Computed values

At the r2SCAN level, Pr2Pd3Ge5 (Ibam) shows an electronic DOS at the Fermi energy of 0.30 per eV per atom.

At the r2SCAN+rVV10 level, C16H8Cl2Cu2N4O2 (P-1) shows an elastic tensor component C11 of 33.6 GPa, an elastic tensor component C12 of 18.1 GPa, an elastic tensor component C13 of 16.6 GPa, an elastic tensor component C22 of 48.2 GPa, an elastic tensor component C23 of 21.3 GPa and an elastic tensor component C33 of 27.3 GPa.

At the r2SCAN level, hexagonal Ir3 Nb1 Y2 (P63/mmc) shows a bulk modulus of 184 GPa.

At the PBEsol+DMFT level, cubic Hf1 Mn4 Zr1 (F-43m) (-1% uniaxial strain parallel to [110]) shows a largest long-lived d-shell local moment in the paramagnetic state of 0.810 Bohr magnetons, a largest instantaneous d-shell magnetic moment of 2.178 Bohr magnetons and a quasiparticle mass renormalization of 1.810.

According to r2SCAN+rVV10, I41/amd Mo2N(001) on Fm-3m PbS(100) (remark: this method failed a lab check: work of separation) has a work of separation (WoS) of 1.61 J m-2.

According to rev-vdW-DF2, orthorhombic chlorine (Cl) (Cmce) (at p = 1.5 GPa) (remark: doubtful) has a me* of 2.41 mₑ.

At the r2SCAN level, Ruddlesden–Popper Na2Eu2Ti3O10 shows a L* value of 41, a colour parameter a* of 0.00, a b* value of -7 and a CIE 1976 a,b chroma of 7.

At the r2SCAN+rVV10 level, orthorhombic Ag1 Ba2 Np1 S5 (Cmc21) shows a conduction-band density-of-states effective mass of 13 mₑ, a conduction-band effective DOS at 300 K of 1.1e+21 cm⁻³, a ΔE to next CB (same spin) of 0.00 eV, a hole effective mass mh* of 2.6 mₑ, a DOS effective mass m*_DOS (holes) of 3.0 mₑ and a valence-band effective DOS at 300 K of 1.3e+20 cm⁻³.